Simulation summary

| formula | symmetry | functional | intrinsic σ/τ along the a axis at room temperature [×10¹⁸ per Ω m s] | intrinsic σ/τ along the a axis at 600 K [×10¹⁸ per Ω m s] | intrinsic σ/τ along the a axis at 900 K [×10¹⁸ per Ω m s] | intrinsic c-axis conductivity normalised by the relaxation time τ at room temperature [×10¹⁸ per Ω m s] | intrinsic c-axis conductivity normalised by the relaxation time τ at 600 K [×10¹⁸ per Ω m s] | intrinsic c-axis conductivity normalised by the relaxation time τ at 900 K [×10¹⁸ per Ω m s] |
|---|---|---|---|---|---|---|---|---|
| Pt3Ge | I4/mcm | HSE06 + spin-orbit coupling | 26 | 36 | 49 | 35 | 43 | 52 |